Simulation summary

When MgMoF$_{6}$ in P$\bar{3}$1c, no. 163 (-0.8% biaxial strain parallel to (0001)) is calculated with hybrid DFT (HSE06), the unit-cell parameter a is 5.028 Å, the c is 9.548 Å, the mass density is 3.722 g/cm^3, the mean nearest-neighbour (NN) spacing is 1.958 Å, the shortest bond length from F to its first coordination sphere is 1.953 Å and the longest F–neighbour distance in the first coordination sphere is 1.998 Å.

When MgZnO2 in C2/m is calculated with DFT (PBEsol), the unit-cell parameter a is 9.956 Å, the unit-cell parameter b is 3.002 Å, the c is 8.477 Å, the mass density is 5.291 g/cm^3, the mean nearest-neighbour (NN) spacing is 2.106 Å and the β (conventional cell) is 115.3 °.